Computed values

BaH8Na2Pt (#164) by r2SCAN -> energy above the hull (EAH) 33 meV/atom, E$_{coh}$ 2.83 eV atom⁻¹, density ρ 4.09 g cm⁻³, formation energy with SOC -0.455 eV atom⁻¹
C5H5Br3GaN (P21/c) by r2SCAN+rVV10 -> energy above the hull (EAH) 138 meV/atom, E$_{coh}$ 4.47 eV atom⁻¹, density ρ 2.69 g cm⁻³
monoclinic Rb$_2$NaNpBr$_6$ (rubidium sodium neptunium bromide) (P2$_1$/c) by r2SCAN+U -> energy above the hull (EAH) 16 meV/atom, density ρ 4.17 g cm⁻³
triclinic C$_9$H$_8$CuN$_4$O$_3$ (P-1) by r2SCAN+rVV10 -> energy above the hull (EAH) 319 meV/atom, E$_{coh}$ 4.94 eV atom⁻¹, density ρ 1.81 g cm⁻³
monoclinic LiYMg$_2$S$_4$ (lithium yttrium magnesium sulfide) (P2/m) by r2SCAN -> energy above the hull (EAH) 26 meV/atom, E$_{coh}$ 4.49 eV atom⁻¹, density ρ 2.99 g cm⁻³
orthorhombic NaLiTb$_2$Se$_4$ (sodium lithium terbium selenide) (Imma) by r2SCAN (remark: 4f levels left out) -> energy above the hull (EAH) 8 meV/atom, density ρ 5.60 g cm⁻³
monoclinic Ba$_3$PuO$_6$ (barium plutonium oxide) (P2$_1$/c) by r2SCAN -> energy above the hull (EAH) 0.0 meV/atom, E$_{coh}$ 5.65 eV atom⁻¹, density ρ 6.84 g cm⁻³, formation energy with SOC -3.065 eV atom⁻¹ [expt.: Ba3PuO6 (phase not stated): formation enthalpy = -2997 kJ/mol (single crystal, 298.15 K)]
tetragonal AgZn$_2$AlSe$_4$ (silver zinc aluminum selenide) (I-42m) by r2SCAN -> energy above the hull (EAH) 10 meV/atom, E$_{coh}$ 3.22 eV atom⁻¹, density ρ 5.10 g cm⁻³
orthorhombic KCuUS$_3$ (potassium copper uranium sulfide) (Cmcm) by r2SCAN -> energy above the hull (EAH) 0.0 meV/atom, E$_{coh}$ 4.68 eV atom⁻¹, density ρ 5.04 g cm⁻³, formation energy with SOC -1.506 eV atom⁻¹
monoclinic KNa$_2$HfCl$_8$ (potassium sodium hafnium chloride) (P2/m) by r2SCAN+rVV10 -> energy above the hull (EAH) 86 meV/atom, E$_{coh}$ 3.68 eV atom⁻¹, density ρ 2.81 g cm⁻³, formation energy with SOC -1.984 eV atom⁻¹
monoclinic C$_8$H$_{12}$N$_2$O$_4$S$_2$Zn (P2$_1$) by r2SCAN+rVV10 -> energy above the hull (EAH) 191 meV/atom, E$_{coh}$ 4.49 eV atom⁻¹, density ρ 2.00 g cm⁻³
tetragonal Li$_2$CdI$_4$ (lithium cadmium iodide) (I-4) by r2SCAN+rVV10 -> energy above the hull (EAH) 18 meV/atom, E$_{coh}$ 2.55 eV atom⁻¹, density ρ 4.22 g cm⁻³, formation energy with SOC -1.052 eV atom⁻¹
triclinic KMnTiSe$_3$ (potassium manganese titanium selenide) (P-1) by r2SCAN -> energy above the hull (EAH) 40 meV/atom, E$_{coh}$ 3.99 eV atom⁻¹, density ρ 4.27 g cm⁻³
tetragonal Ba$_3$Lu$_2$O$_6$ (barium lutetium oxide) (I4/mmm) by r2SCAN -> energy above the hull (EAH) 16 meV/atom, E$_{coh}$ 6.16 eV atom⁻¹, density ρ 7.20 g cm⁻³
triclinic Li$_2$AgPaCl$_8$ (lithium silver protactinium chloride) (P-1) by r2SCAN+rVV10 -> energy above the hull (EAH) 51 meV/atom, E$_{coh}$ 3.84 eV atom⁻¹, density ρ 3.41 g cm⁻³, formation energy with SOC -1.866 eV atom⁻¹
C5H6N4O (P21) by r2SCAN+rVV10 -> energy above the hull (EAH) 293 meV/atom, E$_{coh}$ 4.73 eV atom⁻¹, density ρ 1.66 g cm⁻³
tetragonal TbOI (P4/nmm) by r2SCAN+rVV10 (remark: 4f levels left out) -> energy above the hull (EAH) 0.0 meV/atom, density ρ 7.06 g cm⁻³, formation energy with SOC -3.058 eV atom⁻¹
tetragonal CaLa$_2$Te$_4$ (calcium lanthanum telluride) (I-42d) by r2SCAN+rVV10 -> energy above the hull (EAH) 19 meV/atom, E$_{coh}$ 4.83 eV atom⁻¹, density ρ 6.13 g cm⁻³, formation energy with SOC -1.871 eV atom⁻¹
Cs2NaTlCl4 (P2/m) by r2SCAN+rVV10 -> energy above the hull (EAH) 74 meV/atom, E$_{coh}$ 3.22 eV atom⁻¹, density ρ 3.92 g cm⁻³, formation energy with SOC -1.915 eV atom⁻¹
K3PuO4 (Cmmm) by r2SCAN+U -> energy above the hull (EAH) 0.0 meV/atom, density ρ 5.01 g cm⁻³
Na3EuBr6 (R3) by r2SCAN+rVV10 -> energy above the hull (EAH) 49 meV/atom, E$_{coh}$ 3.26 eV atom⁻¹, density ρ 3.81 g cm⁻³
monoclinic RbSnF$_3$ (rubidium tin fluoride) (P2$_1$/c) by r2SCAN -> energy above the hull (EAH) 0.0 meV/atom, E$_{coh}$ 4.03 eV atom⁻¹, density ρ 4.23 g cm⁻³, formation energy with SOC -2.697 eV atom⁻¹
monoclinic KCrP$_2$Se$_3$S$_4$ (C2) by r2SCAN+rVV10 -> energy above the hull (EAH) 5 meV/atom, E$_{coh}$ 3.55 eV atom⁻¹, density ρ 3.12 g cm⁻³
monoclinic Ag$_2$Sc$_2$NpS$_6$ (silver scandium neptunium sulfide) (C2/m) by r2SCAN -> energy above the hull (EAH) 21 meV/atom, E$_{coh}$ 4.79 eV atom⁻¹, density ρ 5.00 g cm⁻³, formation energy with SOC -1.528 eV atom⁻¹